DFT results

* MgCd3Te4 (Cm): DFT (PBEsol) S-wave velocity of the polycrystalline material 1.552 km s⁻¹, Debye temperature (elastic) 160.4 K
* MgZn₃Se₄ (Cm, monoclinic): PET-OMAD-S (machine-learned potential) S-wave velocity of the polycrystalline material 2.151 km s⁻¹, Debye temperature (elastic) 251.3 K
* SnPbTe2 (P4/mmm): DFT (PBE) S-wave velocity of the polycrystalline material 1.907 km s⁻¹, Debye temperature (elastic) 194.1 K [experimental value: Pb0.50Sn0.50Te (alloy, NaCl structure, Fm-3m): Debye temperature 181.7 K (from elastic constants, from room-temperature elastic constants)]
* K2Li2TeS (Imma): DFT-LDA S-wave velocity of the polycrystalline material 2.276 km s⁻¹, Debye temperature (elastic) 261.3 K
* Y4NiPt3Sb4 (P-43m): SevenNet-l3i5 (machine-learned potential) S-wave velocity of the polycrystalline material 2.046 km s⁻¹, Debye temperature (elastic) 238.2 K
* RhCoNiAl₃ (P4mm, tetragonal): DFT (PBEsol) S-wave velocity of the polycrystalline material 3.714 km s⁻¹, Debye temperature (elastic) 537.2 K
* B3N2As (I-4m2), -1.6% biaxial strain in the (001) plane: DFT (PBEsol) S-wave velocity of the polycrystalline material 7.008 km s⁻¹, Debye temperature (elastic) 1153 K
* Mg₃PbS₄ (Pm-3m, cubic): MACE-MPA-0 (machine-learned potential) S-wave velocity of the polycrystalline material 2.845 km s⁻¹, Debye temperature (elastic) 343.1 K
* Ba₂MoWO₈ (I-4, tetragonal): PET-OMAD-S (machine-learned potential) S-wave velocity of the polycrystalline material 2.073 km s⁻¹, Debye temperature (elastic) 271.4 K
* K4ICl3 (Pm-3m): PET-OMAD-S (machine-learned potential) S-wave velocity of the polycrystalline material 1.893 km s⁻¹, Debye temperature (elastic) 193.3 K
* Zn₂SeS (P-4m2, tetragonal): PET-OMAD-S (machine-learned potential) S-wave velocity of the polycrystalline material 2.521 km s⁻¹, Debye temperature (elastic) 305.4 K
* Cu₃InGa₂O₆ (C2/m, monoclinic): DFT (PBEsol) S-wave velocity of the polycrystalline material 2.873 km s⁻¹, Debye temperature (elastic) 422.3 K
* Hg₂SeS (P-4m2, tetragonal): DFT (PBEsol) S-wave velocity of the polycrystalline material 1.363 km s⁻¹, Debye temperature (elastic) 152.2 K
* Sn₃SiO₈ (Immm, orthorhombic): rigid-ion Morse (force field) S-wave velocity of the polycrystalline material 4.227 km s⁻¹, Debye temperature (elastic) 629.7 K
* GaBAs₂ (R3m, rhombohedral), under biaxial strain of -0.75% in the (0001) plane: DFT (PBEsol) S-wave velocity of the polycrystalline material 3.504 km s⁻¹, Debye temperature (elastic) 442.6 K
* ScGaN₂ (R-3m, rhombohedral), under biaxial strain of +2% in the (0001) plane: DFT (PBEsol) S-wave velocity of the polycrystalline material 3.921 km s⁻¹, Debye temperature (elastic) 594.4 K
* L12 PdPt₃: PET-OMAD-S (machine-learned potential) S-wave velocity of the polycrystalline material 1.685 km s⁻¹, Debye temperature (elastic) 231.1 K
* InGaP₂ (P3m1, trigonal): DFT (PBEsol) S-wave velocity of the polycrystalline material 2.954 km s⁻¹, Debye temperature (elastic) 345.8 K
* CuAg₃I₄ (P-43m, cubic): PET-OMAD-S (machine-learned potential) S-wave velocity of the polycrystalline material 1.109 km s⁻¹, Debye temperature (elastic) 118.2 K